Ba2CeC3O9F (P2_1/m)
functional: r2SCAN+U
shear modulus: 33.3 GPa
Young's modulus: 86.4 GPa
Poisson ratio: 0.30
density: 4.71 g/cm³
hydrostatic bulk modulus: 70.7 GPa
universal anisotropy index: 0.56
experiment: density = 4.7 g/cm³ (kukharenkoite-(Ce))

rhombohedral UCaO4, n-type conduction
functional: HSE06 + spin-orbit coupling
remark: The electrons are so heavy that they may hop rather than move in bands, which the calculation assumes
highest power factor over relaxation time (300 K): 21 ×10¹⁰ W/(m K² s)
highest power factor over relaxation time (600 K): 23 ×10¹⁰ W/(m K² s)
highest power factor over relaxation time (900 K): 21 ×10¹⁰ W/(m K² s)